r2SCAN meta-GGA predicts that La4IrPd (P21/m) has a formation energy of -0.61 eV per atom.

r2SCAN meta-GGA gives CsTe2O6 (R-3m, no. 166) (remark: without LO-TO splitting) a highest zone-center phonon frequency of 744 cm⁻¹.

r2SCAN meta-GGA predicts that U4Re7Si6 (Im-3m, no. 229) has a bulk modulus of 214 GPa.

r²SCAN with HSE06 band edges gives an As_S center in Zn3P2S8 (P-4n2, no. 118) (site 8i at 0.02 0.75 0.86) a unpaired electrons (charge +2) of 1, a unpaired electrons (charge +1) of 0.00, a unpaired electrons (charge 0) of 1 and a unpaired electrons (charge -1) of 0.00.

r2SCAN meta-GGA gives Ti4GeN3 (P63/mmc, no. 194) a states at the Fermi level per eV per atom of its element (Ti 3d) of 0.73, a states at the Fermi level per eV per atom of its element (Ge 4s) of 0.049, a states at the Fermi level per eV per atom of its element (Ge 4p) of 0.26 and a states at the Fermi level per eV per atom of its element (N 2p) of 0.095.

r2SCAN meta-GGA gives the (010) surface of BaO3 (Aea2) a surface ionization energy of 4.65 eV.

r²SCAN+rVV10 predicts that Fd-3m YPt2(110) on P-43m Cu3NbS4(110) has a shortest distance across of 2.35 Å.

DFT (PBEsol) gives CsHS (P21/m) (on the lattice of CsHSe) a lowest optical phonon at the zone centre (negative if imaginary) of 26.85 cm⁻¹, a mean electronic relative permittivity of 2.817 and a long-wavelength refractive index (mean over directions) of 1.679.

r2SCAN meta-GGA predicts that Zr4BN3 (Pm-3m, no. 221) has a shear modulus of 159 GPa, a Young's modulus of 390 GPa, a Poisson ratio of 0.22, a density of 6.87 g/cm³, a hydrostatic bulk modulus of 234 GPa and a universal anisotropy index of 0.06.

r2SCAN meta-GGA predicts that CoAl5 (I4/mcm) has a plasma frequency of 2.64 eV, a rms Fermi velocity of 4.10 ×10⁵ m/s, a resistivity times mean free path of 30.1 ×10⁻¹⁶ Ω m², a lowest plasma frequency of 2.14 eV, a highest plasma frequency of 2.86 eV and a resistivity times mean free path along best axis of 25.8 ×10⁻¹⁶ Ω m².

r2SCAN meta-GGA gives Ga6BAs7 (R3m, no. 160) a lowest optical phonon at the zone centre (negative if imaginary) of 38.31 cm⁻¹.

r2SCAN meta-GGA predicts that Sc4Ag3Al (P4/mmm, no. 123) has a resistivity times mean free path along worst axis of 23.9 ×10⁻¹⁶ Ω m².

r²SCAN+rVV10 with HSE06 band edges predicts that the Pm-3m KMgF3(100)/R-3m NaErS2(10-14) heterojunction (remark: 4f levels left out) has a valence offset (film less substrate) of -4.57 eV and a conduction offset (film less substrate) of 2.09 eV.

r²SCAN+rVV10 predicts that KCuZrTeS2 (Cmcm, no. 63) has a wavelength (dip in reflectance) of 560 nm and a reflectance (dip in reflectance) of 30 %.

r2SCAN meta-GGA predicts that Pu2(CN2)3 (C2/m, no. 12) has a mean phonon frequency (Pu) of 97 cm-1, a mean phonon frequency (C) of 847 cm-1 and a mean phonon frequency (N) of 557 cm-1.

r2SCAN meta-GGA predicts that BiO2 (C2/c, no. 15) has a static dielectric constant of 26.2.

r2SCAN meta-GGA predicts that La3Mg4Pt4 (Immm) has an interband ε2 (3 eV) of 11 and an interband ε2 (5 eV) of 6.0.

r²SCAN+rVV10 predicts that the 121Sb Mössbauer spectrum of BaRu2Sb2 (I4/mmm) has an isomer shift against InSb (Sb) of 1.44 mm/s, a quadrupole coupling (Sb) of -4.53 mm/s, a field gradient Vzz (Sb) of 10.3 ×10²¹ V/m² and a field gradient's asymmetry (Sb) of 0.00.

r2SCAN meta-GGA predicts that MgAg4Al3 (C2/m, no. 12) has a states at the Fermi level of 0.18 per eV per atom.

r²SCAN+rVV10 gives BiAsO3 (P21/c, no. 14) a calculated least direct gap with spin-orbit coupling of 2.91 eV.

PET-OMAD-S (machine-learned potential) predicts that Mg2Pt4Zn2B (I4/mmm, no. 139) has a bulk modulus of 149 GPa.

r²SCAN shifted to the HSE06 gap predicts that cubic perovskite PbGeO3 has a direct absorption at 589 nm of 0.00 per μm and an efficiency of an ideal solar cell 0.5 μm thick by direct absorption of 0.5 %.

r²SCAN+rVV10 predicts that C34H28O2 (P-1) has a mean Bader basin volume (C) of 10.7 Å³, a mean Bader basin volume (H) of 6.6 Å³ and a mean Bader basin volume (O) of 17.7 Å³.

r2SCAN meta-GGA gives BaCuSi2P3 (P21/m, no. 11) a band edge's slope at 300 K (valence edge at a fixed lattice) of 0.11 meV/K, a band edge's zero point shift (valence edge at a fixed lattice) of 37 meV and a band edge's shift at 300 K (valence edge at a fixed lattice) of 57 meV.

PBEsol+U gives Mg2ZrO4 (C2/m, no. 12) a lowest optical phonon at the zone centre (negative if imaginary) of 149.8 cm⁻¹.

r2SCAN meta-GGA gives a neutral Sn-on-Cr antisite in CrSnO2 (P63/mmc) (32-atom cell, from the pure elements) a formation energy of 2.66 eV.

r2SCAN meta-GGA gives ordered MgSe0.2S0.8 (I4/mmm, no. 139) a static dielectric constant of 15.8.

r2SCAN meta-GGA predicts that Na2Pd3O4 (Immm) (at 300 K) has a cubic forces at classical thermal displacements percent of harmonic of 16, a four phonon percent of heat carrying phonons scattering of 8 and a tunnelling percent of conductivity of 1.

r2SCAN meta-GGA predicts that Mg3Ni9C2P (P-3m1, no. 164) has a field gradient Vzz (C) of -0.10 ×10²¹ V/m², a field gradient's asymmetry (C) of 0.00, a field gradient Vzz (P) of -5.08 ×10²¹ V/m² and a field gradient's asymmetry (P) of 0.00.

r2SCAN meta-GGA gives CaRh4P2 (P42/mnm, no. 136) a unscreened plasma energy of free electrons of 4.20 eV, a least unscreened plasma energy over polarisations of 3.22 eV, a lowest plasmon of 17.69 eV, a plasmonic quality −ε1/ε2 at 633 nm of 0.15, a sunlight absorbed by an opaque piece of 38 % and a daylight through a 10 nm film of 18 %.

r²SCAN+rVV10 with HSE06 band edges predicts that a Mn_Mo center in 2H-MoSeS (P63mc, no. 186) has a zero phonon line (hole capture at charge -1) of 0.87 eV, a relaxation energy (hole capture at charge -1) of 0.06 eV, an emission peak if radiative (hole capture at charge -1) of 0.81 eV and an emission width at 300 K (hole capture at charge -1) of 0.13 eV.

r2SCAN meta-GGA gives a neutral Y vacancy (site 2 of 3) in La3Y5S8 (R-3m) (32-atom cell) a mean outward shift of the defect site's first shell of neighbours of 0.100 Å and a largest shift of a host atom of 0.125 Å.